Simulation summary

ordered ZnTe₀.₂₅Se₀.₇₅ [R3m], conduction electrons
functional: r2SCAN with spin–orbit coupling
thermopower at 300 K for a doping level of 1e+18 cm⁻³: -232 uV/K
thermopower at 300 K for a doping level of 1e+19 cm⁻³: -82 uV/K
thermopower at 300 K for a doping level of 1e+20 cm⁻³: -23 uV/K

YSc₃(BO₃)₄ [R32], conduction electrons
functional: HSE06 with spin–orbit coupling
remark: The electrons are so heavy that they may hop rather than move in bands, which the calculation assumes
thermopower at 300 K for a doping level of 1e+18 cm⁻³: -780 uV/K
thermopower at 300 K for a doping level of 1e+19 cm⁻³: -582 uV/K
thermopower at 300 K for a doping level of 1e+20 cm⁻³: -384 uV/K
thermopower at 300 K for a doping level of 1e+21 cm⁻³: -186 uV/K

Sc₂Se₃ [R-3], hole carriers
functional: HSE06 with spin–orbit coupling
thermopower at 300 K for a doping level of 1e+18 cm⁻³: 408 uV/K
thermopower at 300 K for a doping level of 1e+19 cm⁻³: 225 uV/K
thermopower at 300 K for a doping level of 1e+20 cm⁻³: 94 uV/K
thermopower at 300 K for a doping level of 1e+21 cm⁻³: 28 uV/K

ordered InAs₀.₂₅P₀.₇₅ [Amm2], hole carriers
functional: r2SCAN with spin–orbit coupling
remark: The undoped crystal's own electrons and holes change the coefficient by 10 μV/K or more up to 10¹⁸ per cm³ at 900 K, and the second set's often at heavier doping and lower temperature too. Those values hang on the gap, and on giving electrons and holes the same relaxation time. r2SCAN usually makes a gap too narrow. HSE06 gives these bands a gap of 1.06 eV
thermopower at 300 K for a doping level of 1e+18 cm⁻³: 461 uV/K
thermopower at 300 K for a doping level of 1e+19 cm⁻³: 273 uV/K
thermopower at 300 K for a doping level of 1e+20 cm⁻³: 128 uV/K
thermopower at 300 K for a doping level of 1e+21 cm⁻³: 45 uV/K

LaAlO₃ [I4/mcm], hole carriers
functional: HSE06 with spin–orbit coupling
thermopower at 300 K for a doping level of 1e+18 cm⁻³: 712 uV/K
thermopower at 300 K for a doping level of 1e+19 cm⁻³: 514 uV/K
thermopower at 300 K for a doping level of 1e+20 cm⁻³: 325 uV/K
thermopower at 300 K for a doping level of 1e+21 cm⁻³: 160 uV/K

Ruddlesden–Popper K₂La₂Ti₃O₁₀, hole carriers
functional: r2SCAN with spin–orbit coupling
thermopower at 300 K for a doping level of 1e+18 cm⁻³: 764 uV/K
thermopower at 300 K for a doping level of 1e+19 cm⁻³: 565 uV/K
thermopower at 300 K for a doping level of 1e+20 cm⁻³: 367 uV/K
thermopower at 300 K for a doping level of 1e+21 cm⁻³: 174 uV/K

SrWO4 [P4/nbm], electrons
functional: HSE06 with spin–orbit coupling
thermopower at 300 K for a doping level of 1e+18 cm⁻³: -535 uV/K
thermopower at 300 K for a doping level of 1e+19 cm⁻³: -339 uV/K
thermopower at 300 K for a doping level of 1e+20 cm⁻³: -156 uV/K
thermopower at 300 K for a doping level of 1e+21 cm⁻³: -49 uV/K

α-Sr₃(PO₄)₂, hole carriers
functional: HSE06 with spin–orbit coupling
thermopower at 300 K for a doping level of 1e+18 cm⁻³: 693 uV/K
thermopower at 300 K for a doping level of 1e+19 cm⁻³: 495 uV/K
thermopower at 300 K for a doping level of 1e+20 cm⁻³: 300 uV/K
thermopower at 300 K for a doping level of 1e+21 cm⁻³: 126 uV/K

NaSr₃BiO₆ [R-3c], conduction electrons
functional: r2SCAN with spin–orbit coupling
thermopower at 300 K for a doping level of 1e+18 cm⁻³: -402 uV/K
thermopower at 300 K for a doping level of 1e+19 cm⁻³: -212 uV/K
thermopower at 300 K for a doping level of 1e+20 cm⁻³: -69 uV/K

Sr₄Hf₃O₁₀ [I4/mmm], conduction electrons
functional: HSE06 with spin–orbit coupling
thermopower at 300 K for a doping level of 1e+18 cm⁻³: -453 uV/K
thermopower at 300 K for a doping level of 1e+19 cm⁻³: -257 uV/K
thermopower at 300 K for a doping level of 1e+20 cm⁻³: -87 uV/K
thermopower at 300 K for a doping level of 1e+21 cm⁻³: -32 uV/K

KZn₂(BO₃)Br₂ [R32], conduction electrons
functional: r2SCAN with spin–orbit coupling
thermopower at 300 K for a doping level of 1e+18 cm⁻³: -389 uV/K
thermopower at 300 K for a doping level of 1e+19 cm⁻³: -200 uV/K
thermopower at 300 K for a doping level of 1e+20 cm⁻³: -62 uV/K

scheelite-type AgTcO4 [I41/a], electrons
functional: r2SCAN with spin–orbit coupling
thermopower at 300 K for a doping level of 1e+18 cm⁻³: -586 uV/K
thermopower at 300 K for a doping level of 1e+19 cm⁻³: -389 uV/K
thermopower at 300 K for a doping level of 1e+20 cm⁻³: -202 uV/K
thermopower at 300 K for a doping level of 1e+21 cm⁻³: -55 uV/K

Ca₃Al₂Ge₂ [Immm], hole carriers
functional: r2SCAN with spin–orbit coupling
remark: The undoped crystal's own electrons and holes change the coefficient by 10 μV/K or more up to 10²¹ per cm³ at 300 K, up to 10²¹ at 600 K and up to 10²¹ at 900 K, and the second set's often at heavier doping and lower temperature too. Those values, of which some even have their sign reversed, hang on the overlap, and on giving electrons and holes the same relaxation time. r2SCAN can close a real gap. HSE06 gives these bands no gap
thermopower at 300 K for a doping level of 1e+18 cm⁻³: 0 uV/K
thermopower at 300 K for a doping level of 1e+20 cm⁻³: -1 uV/K
thermopower at 300 K for a doping level of 1e+21 cm⁻³: -4 uV/K

C₁₄H₁₈CdO₁₂S₂ [P-1], hole carriers
functional: r2SCAN with spin–orbit coupling
remark: The holes are so heavy that they may hop rather than move in bands, which the calculation assumes
thermopower at 300 K for a doping level of 1e+18 cm⁻³: 675 uV/K
thermopower at 300 K for a doping level of 1e+19 cm⁻³: 477 uV/K
thermopower at 300 K for a doping level of 1e+20 cm⁻³: 282 uV/K
thermopower at 300 K for a doping level of 1e+21 cm⁻³: 108 uV/K

CaHfO₃ [R-3c], conduction electrons
functional: r2SCAN with spin–orbit coupling
thermopower at 300 K for a doping level of 1e+18 cm⁻³: -446 uV/K
thermopower at 300 K for a doping level of 1e+19 cm⁻³: -253 uV/K
thermopower at 300 K for a doping level of 1e+20 cm⁻³: -99 uV/K
thermopower at 300 K for a doping level of 1e+21 cm⁻³: -48 uV/K

AgVTeO₆ [P-31c], conduction electrons
functional: HSE06 with spin–orbit coupling
thermopower at 300 K for a doping level of 1e+18 cm⁻³: -540 uV/K
thermopower at 300 K for a doping level of 1e+19 cm⁻³: -344 uV/K
thermopower at 300 K for a doping level of 1e+20 cm⁻³: -165 uV/K
thermopower at 300 K for a doping level of 1e+21 cm⁻³: -37 uV/K

BaTa₂O₆ [Pmma], hole carriers
functional: HSE06 with spin–orbit coupling
thermopower at 300 K for a doping level of 1e+18 cm⁻³: 746 uV/K
thermopower at 300 K for a doping level of 1e+19 cm⁻³: 547 uV/K
thermopower at 300 K for a doping level of 1e+20 cm⁻³: 349 uV/K
thermopower at 300 K for a doping level of 1e+21 cm⁻³: 153 uV/K

K₂CN₂ [C2/m], conduction electrons
functional: HSE06 with spin–orbit coupling
thermopower at 300 K for a doping level of 1e+18 cm⁻³: -448 uV/K
thermopower at 300 K for a doping level of 1e+19 cm⁻³: -254 uV/K
thermopower at 300 K for a doping level of 1e+20 cm⁻³: -93 uV/K
thermopower at 300 K for a doping level of 1e+21 cm⁻³: -22 uV/K

Ba₂WS₅ [I4mm], conduction electrons
functional: HSE06 with spin–orbit coupling
thermopower at 300 K for a doping level of 1e+18 cm⁻³: -500 uV/K
thermopower at 300 K for a doping level of 1e+19 cm⁻³: -304 uV/K
thermopower at 300 K for a doping level of 1e+20 cm⁻³: -129 uV/K
thermopower at 300 K for a doping level of 1e+21 cm⁻³: -37 uV/K

thortveitite-type Mg₂As₂O₇, hole carriers
functional: HSE06 with spin–orbit coupling
thermopower at 300 K for a doping level of 1e+18 cm⁻³: 626 uV/K
thermopower at 300 K for a doping level of 1e+19 cm⁻³: 430 uV/K
thermopower at 300 K for a doping level of 1e+20 cm⁻³: 245 uV/K
thermopower at 300 K for a doping level of 1e+21 cm⁻³: 112 uV/K

AgGa3As2Se2 [P-4m2], holes
functional: r2SCAN with spin–orbit coupling
remark: The undoped crystal's own electrons and holes change the coefficient by 10 μV/K or more up to 10¹⁸ per cm³ at 600 K and up to 10¹⁹ at 900 K, and the second set's often at heavier doping and lower temperature too. Those values, of which some even have their sign reversed, hang on the gap, and on giving electrons and holes the same relaxation time. r2SCAN usually makes a gap too narrow. HSE06 gives these bands a gap of 0.87 eV
thermopower at 300 K for a doping level of 1e+18 cm⁻³: 474 uV/K
thermopower at 300 K for a doping level of 1e+19 cm⁻³: 297 uV/K
thermopower at 300 K for a doping level of 1e+20 cm⁻³: 157 uV/K
thermopower at 300 K for a doping level of 1e+21 cm⁻³: 60 uV/K

MgP₄ [P2₁/c], conduction electrons
functional: HSE06 with spin–orbit coupling
thermopower at 300 K for a doping level of 1e+18 cm⁻³: -471 uV/K
thermopower at 300 K for a doping level of 1e+19 cm⁻³: -278 uV/K
thermopower at 300 K for a doping level of 1e+20 cm⁻³: -114 uV/K
thermopower at 300 K for a doping level of 1e+21 cm⁻³: -23 uV/K

KPt₂Se₃ [R-3m], hole carriers
functional: r2SCAN with spin–orbit coupling
remark: The undoped crystal's own electrons and holes change the coefficient by 10 μV/K or more up to 10¹⁹ per cm³ at 900 K, and the second set's often at heavier doping and lower temperature too. Those values, of which some even have their sign reversed, hang on the gap, and on giving electrons and holes the same relaxation time. r2SCAN usually makes a gap too narrow. HSE06 gives these bands a gap of 1.44 eV
thermopower at 300 K for a doping level of 1e+18 cm⁻³: 601 uV/K
thermopower at 300 K for a doping level of 1e+19 cm⁻³: 404 uV/K
thermopower at 300 K for a doping level of 1e+20 cm⁻³: 216 uV/K
thermopower at 300 K for a doping level of 1e+21 cm⁻³: 73 uV/K

Ge₂Sb₂Se₅ [P-3m1], conduction electrons
functional: HSE06 with spin–orbit coupling
thermopower at 300 K for a doping level of 1e+18 cm⁻³: -291 uV/K
thermopower at 300 K for a doping level of 1e+19 cm⁻³: -131 uV/K
thermopower at 300 K for a doping level of 1e+20 cm⁻³: -46 uV/K

α-Si₃N₄, hole carriers
functional: HSE06 with spin–orbit coupling
thermopower at 300 K for a doping level of 1e+18 cm⁻³: 665 uV/K
thermopower at 300 K for a doping level of 1e+19 cm⁻³: 467 uV/K
thermopower at 300 K for a doping level of 1e+20 cm⁻³: 267 uV/K
thermopower at 300 K for a doping level of 1e+21 cm⁻³: 61 uV/K

Ag3PTe4 [Pmn21], electrons
functional: r2SCAN with spin–orbit coupling
remark: The undoped crystal's own electrons and holes change the coefficient by 10 μV/K or more up to 10¹⁸ per cm³ at 300 K, up to 10¹⁹ at 600 K and up to 10²⁰ at 900 K, and the second set's often at heavier doping and lower temperature too. Those values, of which some even have their sign reversed, hang on the gap, and on giving electrons and holes the same relaxation time. r2SCAN usually makes a gap too narrow. HSE06 gives these bands a gap of 0.52 eV
thermopower at 300 K for a doping level of 1e+19 cm⁻³: -163 uV/K
thermopower at 300 K for a doping level of 1e+20 cm⁻³: -114 uV/K
thermopower at 300 K for a doping level of 1e+21 cm⁻³: -41 uV/K

6H-BaTiO₃, hole carriers
functional: HSE06 with spin–orbit coupling
thermopower at 300 K for a doping level of 1e+18 cm⁻³: 619 uV/K
thermopower at 300 K for a doping level of 1e+19 cm⁻³: 422 uV/K
thermopower at 300 K for a doping level of 1e+20 cm⁻³: 229 uV/K
thermopower at 300 K for a doping level of 1e+21 cm⁻³: 97 uV/K

tetragonal scheelite BiVO₄, hole carriers
functional: r2SCAN with spin–orbit coupling
thermopower at 300 K for a doping level of 1e+18 cm⁻³: 691 uV/K
thermopower at 300 K for a doping level of 1e+19 cm⁻³: 493 uV/K
thermopower at 300 K for a doping level of 1e+20 cm⁻³: 298 uV/K
thermopower at 300 K for a doping level of 1e+21 cm⁻³: 123 uV/K

CaSnF6 [Fm-3m], electrons
functional: HSE06 with spin–orbit coupling
thermopower at 300 K for a doping level of 1e+18 cm⁻³: -448 uV/K
thermopower at 300 K for a doping level of 1e+19 cm⁻³: -254 uV/K
thermopower at 300 K for a doping level of 1e+20 cm⁻³: -93 uV/K
thermopower at 300 K for a doping level of 1e+21 cm⁻³: -22 uV/K

SrZrGeO₅ [C2/c], conduction electrons
functional: r2SCAN with spin–orbit coupling
thermopower at 300 K for a doping level of 1e+18 cm⁻³: -416 uV/K
thermopower at 300 K for a doping level of 1e+19 cm⁻³: -224 uV/K
thermopower at 300 K for a doping level of 1e+20 cm⁻³: -76 uV/K
thermopower at 300 K for a doping level of 1e+21 cm⁻³: -19 uV/K

SrSnF₄ [P4/nmm], hole carriers
functional: r2SCAN with spin–orbit coupling
thermopower at 300 K for a doping level of 1e+18 cm⁻³: 745 uV/K
thermopower at 300 K for a doping level of 1e+19 cm⁻³: 546 uV/K
thermopower at 300 K for a doping level of 1e+20 cm⁻³: 348 uV/K
thermopower at 300 K for a doping level of 1e+21 cm⁻³: 153 uV/K

C₅H₁₂CuIN₂S [P-1], conduction electrons
functional: HSE06 with spin–orbit coupling
thermopower at 300 K for a doping level of 1e+18 cm⁻³: -544 uV/K
thermopower at 300 K for a doping level of 1e+19 cm⁻³: -351 uV/K
thermopower at 300 K for a doping level of 1e+20 cm⁻³: -189 uV/K
thermopower at 300 K for a doping level of 1e+21 cm⁻³: -81 uV/K